Calculated properties

At the DFT-HSE06 level, MgAgAl4 [C2/m] shows a frequency of the lowest Γ-point optical mode (negative values denote imaginary frequencies) of 77.97 1/cm.
At the DFT-r2SCAN level, monoclinic InAl3P2Sb2 [Cm, No. 8] (+2.25% shear strain between [010] and [001]) shows a frequency of the lowest Γ-point optical mode (negative values denote imaginary frequencies) of 49.18 1/cm.